Computed values

Task: estimate the r²SCAN+rVV10 result for the Fe(100)/Ba2ZnN2(001) interface.
Answer: shortest distance across 1.91 Å and interface dipole 2.87 eV

Q: What does r²SCAN+rVV10 give for the Nb3Te4(10-10)/FeAs2(010) interface?
A: The shortest distance across is 2.53 Å and the interface dipole is -1.32 eV.

Q: What does r²SCAN+rVV10 give for the TiSi2(021) [Cmcm]/BiAlO3(11-20) interface?
A: The shortest distance across is 1.63 Å.

Q: What does r²SCAN+rVV10 give for P63/mmc Ti(10-10) on Pna21 BeSiN2(010), fit 3?
A: The shortest distance across is 2.11 Å and the interface dipole is 0.101 eV.